Simulation summary

r2SCAN predicts that InGa2Ge (R-3m, No. 166) has a unit cell volume (hexagonal axes) of 257.6 Å³ and a number of atoms in the cell of 12. r2SCAN gives NaGdRu3Si3 (P4/nmm, No. 129) a unit cell volume of 282.2 Å³ and a number of formula units Z of 2. PBE gives YLuV2O8 (I-4, No. 82) a unit cell volume of 285.6 Å³, a number of formula units Z of 2 and a volume per atom of 11.90 Å³. r2SCAN+rVV10 gives MoTeSe (P-3m1, No. 164) a unit cell volume (Z = 2) of 139.0 Å³.